Hf2Nb2C3(001) surface (space group C2/m), thickness t = 16.0 Å; HSE06 hybrid DFT; calculated energy band gap: 0.00 eV
C28H28N2O4 (space group P-1); r²SCAN+rVV10; calculated energy band gap: 2.68 eV